Computed values

Au3Ni4 (I4/mmm), ferromagnetic; r2SCAN-L; magnetic moment per atom: 0.3 μB/atom
TaMn4Zn (F-43m); r2SCAN meta-GGA; magnetic moment per atom: 0.0 μB/atom
Ag3SF (R3); HSE06+SOC; ratio of a-axis electrical conductivity to relaxation time at 900 K without doping: 0.0013 ×10¹⁸ per Ω m s; σc/τ (undoped, 900 K): 0.0014 ×10¹⁸ per Ω m s
Eu4Sb2O (I4/mmm), +2.4% equibiaxial strain in (001); SevenNet-l3i5 (machine-learned potential); atomic volume: 30 Å³ per atom
VNbTa10 (C2/m); r2SCAN meta-GGA; lowest zone-center optical phonon frequency (negative if imaginary): 78.89 1/cm
Hg4Pt2K (P4/mmm); r2SCAN meta-GGA; theoretical density: 11.89 g/cc; energy above the lowest-energy combination of other phases: 198 meV atom⁻¹; cohesive energy (E_coh): 2.06 eV atom⁻¹; electronic density of states at the Fermi level N(EF): 0.29 per eV per atom
BaBi2B4O10 (P21/c), N on O's site, site 4e at 0.13 0.66 0.4; r2SCAN with HSE06 band edges (remark: further charges may be stable); ZPL position for electron capture by a center of charge 0: 2.88 eV; lattice reorganization energy λ (e⁻ capture, initial q = 0): 1.22 eV; avg. phonon energy (e⁻ capture at q = 0): 93 meV; classical barrier for nonradiative electron capture in the 0 charge state: 0.57 eV; peak emission energy Eem for electron capture at charge 0 (if radiative): 1.66 eV; full width at half maximum of the emission band at 300 K for electron capture at charge 0: 0.81 eV
Zr5P2Te4 (R-3m); r2SCAN+rVV10; distance between the nearest zirconium and phosphorus atoms: 2.59 Å; distance between the nearest zirconium and tellurium atoms: 2.91 Å
GaAl2MoSc2 (C2/m); r2SCAN-L; atomic volume: 18 Å³ per atom
CaTiAs (P4/nmm); r2SCAN meta-GGA; volume scaling exponent of the magnetic moment: 1.88; bulk modulus under hydrostatic loading: 66.9 GPa
Ba3As2P (P-62m); HSE06 hybrid DFT; computed E_gap: 1.0 eV
TaFrF6 (R-3); r2SCAN meta-GGA; n(Ta 5d) per atom summed over filled states: 2.0; occupied Ta 5d band centre relative to the VBM: -2.64 eV; n(F 2p) per atom summed over filled states: 5.5; occupied F 2p band centre relative to the VBM: -1.13 eV